Simulation summary

r2SCAN predicts that Sc5O6 (C2/m, #12) has an interband ε2 (0.5 eV) of 6.2, an interband ε2 (0.75 eV) of 4.9, an interband ε2 (1 eV) of 17, an interband ε2 (1.25 eV) of 8.9, an interband ε2 (1.5 eV) of 4.6 and an interband ε2 (2 eV) of 1.8.
r2SCAN predicts that Pd4AgAu3 (P2/m, #10) has an interband ε2 (3 eV) of 10 and an interband ε2 (5 eV) of 4.9.
r2SCAN+rVV10 predicts that GeSb4Se4 (P-3m1, #164) has an interband ε2 (3 eV) of 25 and an interband ε2 (5 eV) of 5.0.
r2SCAN gives Sr3Cu2In9 (Immm, #71) an interband ε2 (3 eV) of 13 and an interband ε2 (5 eV) of 4.4.
r2SCAN gives Au6InSb (P4/mmm, #123) an interband ε2 (3 eV) of 7.8 and an interband ε2 (5 eV) of 5.4.
r2SCAN gives BaLaRh4 (F-43m, #216) an interband ε2 (0.5 eV) of 52, an interband ε2 (0.75 eV) of 62, an interband ε2 (1 eV) of 51, an interband ε2 (1.25 eV) of 30, an interband ε2 (1.5 eV) of 32 and an interband ε2 (2 eV) of 18.
r2SCAN gives Zr2Au3Ga (Fmmm, #69) an interband ε2 (0.5 eV) of 53, an interband ε2 (0.75 eV) of 32, an interband ε2 (1 eV) of 27, an interband ε2 (1.25 eV) of 24, an interband ε2 (1.5 eV) of 24 and an interband ε2 (2 eV) of 23.
r2SCAN predicts that HfPtZn11 (C2/m, #12) has an interband ε2 (3 eV) of 21 and an interband ε2 (5 eV) of 6.7.
r2SCAN gives BaSr2CaRh (P4/mmm, #123) an interband ε2 (3 eV) of 5.5 and an interband ε2 (5 eV) of 1.9.
r2SCAN gives LaY2Mg3RhIr2 (Amm2, #38) an interband ε2 (3 eV) of 15 and an interband ε2 (5 eV) of 6.5.
r2SCAN gives Ca3Pd2Si4 (C2/m, #12) an interband ε2 (3 eV) of 11 and an interband ε2 (5 eV) of 6.8.
r2SCAN gives Ac2Al3Si (Pmm2, #25) an interband ε2 (0.5 eV) of 17, an interband ε2 (0.75 eV) of 9.4, an interband ε2 (1 eV) of 18, an interband ε2 (1.25 eV) of 29, an interband ε2 (1.5 eV) of 31 and an interband ε2 (2 eV) of 18.